Simulation summary

[N12-SX] trigonal Ga2InPAs2 in P3m1, #156, (0001)-plane biaxial strain: +1.5%: calculated band gap = 1.00 eV
[DFT-r2SCAN] monoclinic Dy(IO3)3 in P21/c, #14: volume = 15.2 Å³/atom
[r2SCAN+rVV10] orthorhombic KNb2PS10 in Pca21, #29: calculated least direct gap = 1.65 eV
[N12] monoclinic TaNb3Co2Ni2 in Cm, #8, 2:2 superlattice: density of states within about 0.4 eV of the Fermi level = 0.860 states/eV per atom